Mn2Cu4InSn (R-3m)
functional: r2SCAN
current spin polarization: 53 %
lowest plasma frequency ωp along any direction: 6.23 eV
maximum directional plasma frequency ωp,max: 6.49 eV
ρλ figure of merit: 12.2 10⁻¹⁶ Ω m²
(ρλ)_min (best transport axis): 11.9 10⁻¹⁶ Ω m²
resistivity–mean free path product along the least favorable axis: 13.0 10⁻¹⁶ Ω m²

Rh2MnTh (Fm-3m)
functional: r2SCAN
current spin polarization: -4 %
lowest plasma frequency ωp along any direction: 4.39 eV
maximum directional plasma frequency ωp,max: 4.39 eV
ρλ figure of merit: 14.4 10⁻¹⁶ Ω m²
(ρλ)_min (best transport axis): 14.4 10⁻¹⁶ Ω m²
resistivity–mean free path product along the least favorable axis: 14.4 10⁻¹⁶ Ω m²

TiMnGe (Pnma)
functional: r2SCAN
current spin polarization: 0.0 %
lowest plasma frequency ωp along any direction: 0.75 eV
maximum directional plasma frequency ωp,max: 1.23 eV
ρλ figure of merit: 90.0 10⁻¹⁶ Ω m²
(ρλ)_min (best transport axis): 65.1 10⁻¹⁶ Ω m²
resistivity–mean free path product along the least favorable axis: 144.5 10⁻¹⁶ Ω m²